{"compound": "P42/mnm MgF2(100) on P63/mmc Ti(10-10)", "method": "r2SCAN+rVV10", "remark": "this method missed its lab check", "film ε∞,zz (z along the surface normal)": 1.96}
{"compound": "Mo(100) (Im-3m) with a Zr3GeO8(001) (I-42m) overlayer", "method": "r2SCAN+rVV10", "remark": "this method missed its lab check", "film ε∞,zz (z along the surface normal)": 4.56}
{"compound": "P63mc BeO(10-10) on Fm-3m Al(100)", "method": "r2SCAN+rVV10", "remark": "this method missed its lab check", "film ε∞,zz (z along the surface normal)": 2.95}